| Formula | Symmetry | Theory | Formation energy [eV/atom] |
|---|---|---|---|
| RbAcSn2O6 | Cm | r²SCAN | -2.31 |